DFT results

## RbIn(SeO4)2 (space group R-3, rhombohedral), at 300 K
DFT (r2SCAN) results
median group velocity of heat-carrying phonons along the direction of highest thermal conductivity: 1.5 km s⁻¹
κ-weighted median phonon lifetime for transport along the most conductive direction: 3.0 ps

## Er(SeO3)Cl (space group Pnma), at 300 K
DFT (r2SCAN) results
median group velocity of heat-carrying phonons along the direction of highest thermal conductivity: 2.2 km s⁻¹
κ-weighted median phonon lifetime for transport along the most conductive direction: 6.6 ps

## TeSe (space group P1, triclinic), at 300 K
r²SCAN+rVV10 results
median group velocity of heat-carrying phonons along the direction of highest thermal conductivity: 1.6 km s⁻¹
κ-weighted median phonon lifetime for transport along the most conductive direction: 13 ps

## Zn3InAlO6 (space group R3m, rhombohedral), at 300 K
DFT (r2SCAN) results
median group velocity of heat-carrying phonons along the direction of highest thermal conductivity: 2.4 km s⁻¹
κ-weighted median phonon lifetime for transport along the most conductive direction: 34 ps

## Ba2Sc2(B2O5)(BO3)2 (space group C2/c, monoclinic), at 300 K
DFT (r2SCAN) results
median group velocity of heat-carrying phonons: 1.9 km s⁻¹

## NaScP2S6 (space group Fdd2, orthorhombic), at 300 K
DFT (r2SCAN) results
median group velocity of heat-carrying phonons along the direction of highest thermal conductivity: 1.8 km s⁻¹
κ-weighted median phonon lifetime for transport along the most conductive direction: 7.2 ps

## Ta3SBr7 (space group Cm, monoclinic), at 600 K
r²SCAN+rVV10 results
median phonon group velocity (heat-carrying modes, minimum-κ direction): 1.3 km s⁻¹
median relaxation time of heat-carrying phonons along the lowest-κ direction: 23 ps

## Sr2InAlO5 (space group Cmc21, orthorhombic), at 600 K
DFT (r2SCAN) results
median phonon group velocity (heat-carrying modes, minimum-κ direction): 2.3 km s⁻¹
median relaxation time of heat-carrying phonons along the lowest-κ direction: 6.1 ps

## K2PbO3 (space group Pnma), at 300 K
DFT (r2SCAN) results
median phonon group velocity (heat-carrying modes, minimum-κ direction): 1.2 km s⁻¹
median relaxation time of heat-carrying phonons along the lowest-κ direction: 6.4 ps

## Ba2MgZrSe5 (space group Cmc21, orthorhombic), at 300 K
r²SCAN+rVV10 results
median phonon group velocity (heat-carrying modes, minimum-κ direction): 1.7 km s⁻¹
median relaxation time of heat-carrying phonons along the lowest-κ direction: 13 ps

## BiScTe3 (space group R3m, rhombohedral), at 600 K
r²SCAN+rVV10 results
median phonon group velocity (heat-carrying modes, minimum-κ direction): 1.1 km s⁻¹
median relaxation time of heat-carrying phonons along the lowest-κ direction: 41 ps

## GeP (space group R-3m, rhombohedral), at 300 K
r²SCAN+rVV10 results
median group velocity of heat-carrying phonons along the direction of highest thermal conductivity: 2.4 km s⁻¹
κ-weighted median phonon lifetime for transport along the most conductive direction: 49 ps

## CaFe2O4-type SrY2O4, at 600 K
DFT (r2SCAN) results
median group velocity of heat-carrying phonons along the direction of highest thermal conductivity: 2.2 km s⁻¹
κ-weighted median phonon lifetime for transport along the most conductive direction: 1.3 ps

## WSeS (space group P-3m1), at 600 K
r²SCAN+rVV10 results
median phonon group velocity (heat-carrying modes, minimum-κ direction): 1.3 km s⁻¹
median relaxation time of heat-carrying phonons along the lowest-κ direction: 64 ps